First-principles data

Crystal	Space group	Method	Result
LuAl2Si2	P-3m1	DFT-HSE06	conventional cell volume (Z = 1) 96.83 Å³
Cu4FeAl5	P4/mmm	DFT-PBEsol	cell volume (Z = 1) 125.7 Å³